Simulation summary

Formula, Symmetry, Method, Result
cubic SrLaAgZn, F-43m, r2SCAN, cell volume V 447.2 Å³; number of formula units Z 4
cubic KBiNb2O6, Fm-3m, r2SCAN, cell volume V (40 atoms) 522.9 Å³
cubic Rb2LiBiCl6, Fm-3m, PBEsol, cell volume V 1122 Å³; number of formula units Z 4
cubic perovskite KNbO3, -, PET-MAD-S 1.6 (machine-learned potential), cell volume V 64.08 Å³; number of atoms in the cell 5
monoclinic Mg2CdC3N6, C2/m, PET-OMAD-S (machine-learned potential), cell volume V (24 atoms) 276.8 Å³
rock salt ZrN, -, LDA, cell volume V (Z = 4) 92.48 Å³; volume per atom 11.56 Å³
monoclinic Ni2Cu5, C2/m, CHGNet 0.3.0 (machine-learned potential), cell volume V 159.9 Å³; number of formula units Z 2; volume per atom 11.42 Å³
cubic Ti3Sb, -, r2SCAN, cell volume V 141.2 Å³; number of atoms in the cell 8; volume per atom 17.65 Å³
YNi12B6, R-3m, PBE, cell volume V (hexagonal axes) 577.4 Å³; number of atoms in the cell 57; volume per atom 10.13 Å³
RhNi2Cu5, C2/m, PBEsol, cell volume V 182.6 Å³; number of formula units Z 2
orthorhombic Al3InSb2Bi2, Fmm2, r2SCAN, cell volume V 1028 Å³; number of formula units Z 4
orthorhombic B3AlP3As, Amm2, PBEsol, cell volume V (16 atoms) 227.2 Å³